{"compound": "CaMg2Pt", "space_group": "Cmcm", "method": "r2SCAN", "states at the Fermi level [per eV per atom]": 0.55}